* Cd2Sn2As3P (space group C2): HSE06 with spin–orbit coupling undoped conductivity over relaxation time (third, 300 K) 4.2e-05 ×10¹⁸ per Ω m s, undoped conductivity over relaxation time (third, 600 K) 0.018 ×10¹⁸ per Ω m s, undoped conductivity over relaxation time (third, 900 K) 0.17 ×10¹⁸ per Ω m s